Computed values

When Co3HgZn2Zr3 (space group Amm2) is calculated with PBEsol, the total spin moment is 0.34 μB/formula unit.